We ran r2SCAN on Li₂₄Nb₇O₃₂Tc (space group Cm, No. 8) and found that its volume of the conventional unit cell (Z = 2) is 1179 Å³. When TiIrZnAl (space group F-43m) is calculated with r²SCAN+D3(BJ)-ATM, the volume of the conventional unit cell is 227.0 Å³ and the number of atoms in the cell is 16. We ran vdW-DF-cx on Ba₂PbS₂SrTe₂ (space group P2/m, No. 10) and found that its volume of the conventional unit cell (8 atoms) is 276.2 Å³. We ran PET-OMat-S (machine-learned potential) on Ta3Mo5 (space group Im-3m) and found that its volume of the conventional unit cell is 265.4 Å³ and its number of formula units Z is 2. When Hf₃O₁₂Sc₄ (space group R3, No. 146) is calculated with HSE06, the volume of the conventional unit cell (hexagonal axes, 57 atoms) is 656.1 Å³. When Al3GaO4 (space group C2) is calculated with HSE06, the volume of the conventional unit cell (16 atoms) is 205.3 Å³ and the volume per atom is 12.83 Å³. We ran MACE-MPA-0 (machine-learned potential) on Mn₂O₃S₃Y₂ (space group P4̄m2, No. 115) and found that its volume of the conventional unit cell (Z = 1) is 172.1 Å³. When L12 TaRh3 (space group Pm-3m) is calculated with optB86b-vdW, the volume of the conventional unit cell is 57.84 Å³, the number of formula units Z is 1 and the volume per atom is 14.46 Å³. We ran LDA on CK (space group F4̄3m, No. 216) and found that its volume of the conventional unit cell is 238.0 Å³ and its number of formula units Z is 4. We ran LDA on GaSSeTl (space group C2/m, No. 12) (remark: doubtful: it relaxed to a cell whose proportions differ from the given one's by over 8%) and found that its volume of the conventional unit cell is 365.1 Å³ and its number of formula units Z is 4. When AsK₂O₆Ta (space group Fm3̄m, No. 225) is calculated with r2SCAN, the volume of the conventional unit cell is 454.4 Å³ and the number of atoms in the cell is 40. When Ge₅N₈Sn (space group R3̄m, No. 166) is calculated with r2SCAN, the volume of the conventional unit cell (hexagonal axes) is 440.6 Å³ and the number of atoms in the cell is 42. We ran BEEF-vdW on Ta3BC3 (space group Imm2) and found that its volume of the conventional unit cell (Z = 2) is 149.0 Å³ and its volume per atom is 10.64 Å³. When AgCaMgY (space group F4̄3m, No. 216) is calculated with rMS-RPBEl, the volume of the conventional unit cell (Z = 4) is 435.4 Å³. We ran r2SCAN on Au₃Zn (space group P6̄m2, No. 187) and found that its volume of the conventional unit cell (Z = 1) is 67.09 Å³ and its volume per atom is 16.77 Å³. When PtRu (space group P4/mmm, No. 123) is calculated with r2SCAN, the volume of the conventional unit cell is 28.70 Å³ and the number of formula units Z is 1. When O₄PbZr (space group I4₁/a, No. 88) is calculated with r2SCAN, the volume of the conventional unit cell is 292.1 Å³ and the number of formula units Z is 4. When LiAlC (space group R-3m) is calculated with r²SCAN+rVV10, the volume of the conventional unit cell (hexagonal axes) is 184.3 Å³ and the number of formula units Z is 6. We ran SG4 on AsCd₂PSb₂Si₂ (space group C2, No. 5) and found that its volume of the conventional unit cell is 410.8 Å³ and its number of atoms in the cell is 16. When Be₃CdTe₄ (space group I4̄2m, No. 121) is calculated with PET-MAD-S 1.6 (machine-learned potential), the volume of the conventional unit cell (16 atoms) is 406.1 Å³ and the volume per atom is 25.38 Å³. We ran LAK on CuPt-type As₂GaIn and found that its volume of the conventional unit cell (hexagonal axes) is 323.3 Å³ and its number of formula units Z is 3. When NaS₂Yb (space group R3̄m, No. 166) is calculated with revTPSS, the volume of the conventional unit cell (hexagonal axes) is 265.3 Å³, the number of formula units Z is 3 and the volume per atom is 22.11 Å³. We ran r²SCAN+rVV10 on CrNbTe5 (space group P21/m) and found that its volume of the conventional unit cell (Z = 2) is 385.6 Å³. We ran r2SCAN on AgAsRhSr (space group P4/nmm, No. 129) and found that its volume of the conventional unit cell is 179.4 Å³ and its number of atoms in the cell is 8.